Simulation summary

Calculations on Eu<sub>2</sub>SeF<sub>2</sub> (space group No. 164) with DFT-r2SCAN (remark: the magnetic order is undecided) yield a magnetic moment of 14.0 μB per formula unit.

Calculations on Mn3H2F8 (space group C2/m) with r²SCAN+U (remark: the magnetic order is undecided) yield a magnetic moment of 5.00 μB per formula unit.

Calculations on Cu<sub>2</sub>B<sub>3</sub>S<sub>2</sub> (space group No. 87) with DFT-PBE yield a magnetic moment of 0.00 μB per formula unit.

With DFT-r2SCAN, we obtain for YOsB<sub>2</sub> (space group No. 62) a magnetic moment of 0.00 μB per formula unit.